Simulation summary

compound; space group; case; method; work of adhesion to MgO(001) by r2SCAN+rVV10 [J/m²]; wetting ratio with MgO(001) by r2SCAN+rVV10
ZrNbGa₆; No. 123; partner: MgO(001), face: (1 1 1); r2SCAN+rVV10; 0.85; 0.25